## Al2TiV(100) (#139), 11.6 Å film
r2SCAN+D3(BJ)-ATM results
specific surface energy: 2.16 J/m²

## PdPtTe4 (#10)
r2SCAN+rVV10 results
formation energy per atom: -0.39 eV per atom

## a-SiO (atomic ratio Si:O = 33.3:66.7), N atom occupying an O site, mean over sites, Fermi level at the valence band's top, against N2 molecules and O2 molecules
r²SCAN results
remark: the same calculation in HSE06 failed its lab check; a learned potential made the glass
formation energy for q = +1: 4.95 eV
formation energy for q = 0: 5.29 eV
formation energy for q = -1: 8.27 eV

## BaCCdF2O3 (#176)
DFT-LDA results
one-third of the trace of the high-frequency dielectric tensor: 3.076
orientationally averaged refractive index in the long-wavelength limit: 1.754
optical birefringence (extraordinary minus ordinary): -0.125

## CuIn3La3Pt2 (#189)
PBEsol with spin–orbit coupling results
superconducting T_c for a Coulomb pseudopotential of 0.10: 0.24 K
superconducting T_c for a Coulomb pseudopotential of 0.16: 0.00 K

## SrBiCuTe3 (P21/m)
r2SCAN+rVV10 results
number of electrons in occupied 6s states per Bi atom: 2.0
bismuth 6s band centre (filled states only, valence band top at zero): -11.27 eV
number of electrons in occupied 6p states per Bi atom: 2.5
number of electrons in occupied 3d states per Cu atom: 9.9
copper 3d band centre (filled states only, valence band top at zero): -2.26 eV
number of electrons in occupied 5s states per Te atom: 1.8

## zircon-type LaO4V
r²SCAN results
dimensionless Fröhlich coupling strength for electrons: 3.11
polaron binding energy E_pol (electron): 188 meV
polaronic electron mass: 2.4 m_0
averaged LO-phonon energy E_LO: 58 meV

## CuMn2O12P3 (#2)
r2SCAN+U results
magnetization: 0.34 T

## CdGa4SSb4 (#160), Ag interstitial
a hydrogen-like model (on r2SCAN+rVV10's band mass) results
remark: a hydrogen-like estimate
donor ionization energy: 0.01 eV
depth of the defect's deepest level from the nearer band edge: 0.01 eV

## CoCu2F6 (#2)
r2SCAN+U results
average QTAIM charge of Cu: 1.42 e
average QTAIM charge of Co: 1.57 e
average QTAIM charge of F: -0.73 e

## AgBr3ClRb2 (#38)
HSE results
maximum absolute local magnetic moment on Ag (atomic-sphere integration): 0.32 μB
maximum absolute local magnetic moment on Br (atomic-sphere integration): 0.14 μB
maximum absolute local magnetic moment on Cl (atomic-sphere integration): 0.10 μB

## GeNiSr (#129)
rSCAN results
density of states N(E) averaged over approximately E_F ± 0.2 eV: 0.763 states/eV per atom

## CaCu3Mn3O12Ru (#148)
r²SCAN results
ρ: 6.01 g/cm³
decomposition energy (negative if stable): 18 meV atom⁻¹
crystal binding energy relative to isolated atoms: 4.86 eV per atom
density of states at the Fermi energy: 0.28 per eV per atom

## AlP(110) (F-43m)/RuS2(100) (Pa-3) stack
r2SCAN+rVV10 with HSE06 band edges results
hole barrier from AlP into RuS2: 0.169 eV
electron barrier from RuS2 into AlP: 0.686 eV

## In4S4Si (#9), -1% uniaxial strain along [010]
HSE results
calculated energy band gap: 0.87 eV

## O6RuY2 (#14), at 600 K
r²SCAN results
50% thermal conductivity accumulation frequency at 100 nm grain size: 59 cm⁻¹
90% thermal conductivity accumulation frequency at 100 nm grain size: 300 cm⁻¹

## chalcopyrite Ga0.5Al0.5As, Al interstitial
r2SCAN with HSE06 band edges results
remark: further charges may be stable
(+/0) level relative to the valence band maximum: 2.05 eV
donor ionization energy (+/0): 0.02 eV

## Al3Ca2Ge2MgPt (#38)
r²SCAN results
elastic stiffness constant C11: 155 GPa
elastic stiffness constant C12: 57.0 GPa
elastic stiffness constant C13: 48.9 GPa
elastic stiffness constant C22: 134 GPa
elastic stiffness constant C23: 40.4 GPa
elastic stiffness constant C33: 140 GPa

## CsLiBaP2O7 (P21/c)
r²SCAN results
number of electrons in occupied 5p states per Cs atom: 6.0
cesium 5p band centre (filled states only, valence band top at zero): -6.18 eV
number of electrons in occupied 5p states per Ba atom: 5.9
barium 5p band centre (filled states only, valence band top at zero): -10.10 eV
number of electrons in occupied 3p states per P atom: 1.1
phosphorus 3p band centre (filled states only, valence band top at zero): -4.79 eV

## breyite (CaO3Si), N atom occupying an O lattice site, site 2i at 0.45 0.69 0.86
HSE results
E_ZPL (electron capture, initial charge 0): 4.12 eV
structural relaxation energy after a defect of charge 0 captures an electron: 1.40 eV
average phonon energy for electron capture in charge state 0: 84 meV
lower limit of the Huang-Rhys parameter for electron capture at q = 0: 16.6
classical CC-diagram barrier to nonradiative electron trapping by a defect of charge 0: 1.32 eV
vertical emission energy for radiative electron capture by the 0 state: 2.72 eV

## ordered BaMg0.5Zn1.5Al2 (#115)
r²SCAN results
worst-axis ρ_0λ: 21.0 ×10⁻¹⁶ Ω m²

## InTi3Se6 (R-3)
r2SCAN+rVV10 results
plasma frequency: 2.16 eV
root-mean-square Fermi velocity: 3.35 ×10⁵ m/s
figure of merit ρ_0λ: 36.8 ×10⁻¹⁶ Ω m²
minimum plasma frequency: 0.81 eV
max. plasma freq.: 2.59 eV
ρ × λ (best axis): 25.9 ×10⁻¹⁶ Ω m²

## AlCu2La (#194)
r²SCAN results
remark: metallic, and in good metals electrons carry most of the heat
electron thermal conductivity k_e at 300 K (WF law): 16 W/m-K
ratio of bulk modulus to shear modulus: 3.84
longitudinal sound velocity: 4.13 km/s
transverse acoustic velocity: 1.82 km/s
mean sound speed: 2.05 km/s
Debye temperature: 225 K
theoretical minimum κ_L: 0.59 W/m-K

## ordered CaZn2Ge0.5Si1.5 (#115)
r²SCAN results
nearest-neighbour bond length d(Zn–Si): 2.37 Å
nearest-neighbour bond length d(Zn–Ge): 2.54 Å
nearest-neighbour bond length d(Ca–Si): 3.18 Å